| Crystal | Symmetry | Theory | Electronic specific-heat coefficient γ [mJ/(mol K²)] |
|---|---|---|---|
| VMoP2 | P6_3/mmc, no. 194 | PBEsol+DMFT | 7.212 |